DFT results

crystal; symmetry; functional; result
LiSbTe₂; Pmma, No. 51; DFT (LDA); "volume of the conventional unit cell 217.9 Å³; number of formula units Z 2"
BN₂Sb; P6̄m2, No. 187; rev-vdW-DF2; "volume of the conventional unit cell 48.46 Å³; number of atoms in the cell 4; volume per atom 12.12 Å³"
Ge₂RhSe₂Te₂; C2/m, No. 12; rev-vdW-DF2; volume of the conventional unit cell (14 atoms) 340.1 Å³
Cl₄K₃NTc; P4/mmm, No. 123; r²SCAN+rVV10; "volume of the conventional unit cell 193.9 Å³; number of formula units Z 1"
MgNi₃O₄; Pm3̄n, No. 223; DFT-PBE; volume of the conventional unit cell (16 atoms) 152.3 Å³
YbI2; Pnnm; r²SCAN+D4; "volume of the conventional unit cell 237.5 Å³; number of formula units Z 2; volume per atom 39.59 Å³"
InLa₆Sn₃; Pmm2, No. 25; DFT-PBEsol; volume of the conventional unit cell (10 atoms) 309.3 Å³
ScHBrCl; P-6m2; r²SCAN+rVV10; volume of the conventional unit cell (Z = 2) 144.0 Å³